Calculated properties

| Formula | Space group | Functional | Result | experimental value |
|---|---|---|---|---|
| Co4InTi5 | #123 | DFT (r2SCAN) | energy above hull 28 meV/atom; cohesive energy 4.82 eV/atom; states at Fermi level 0.56 per eV per atom; unenhanced Sommerfeld coefficient 13.3 mJ/(mol K²); density 6.75 g/cm³ | - |
| UPtSn | P-62m | DFT (r2SCAN) | energy above hull 16 meV/atom; cohesive energy 5.55 eV/atom; states at Fermi level 0.52 per eV per atom; unenhanced Sommerfeld coefficient 3.72 mJ/(mol K²); density 13.49 g/cm³; formation energy with spin-orbit coupling -0.735 eV/atom | UPtSn (MgAgAs type, F-43m): Sommerfeld coefficient 11.01 mJ/(mol K²) (low-temperature C/T, lowest T or extrapolated to 0 K) |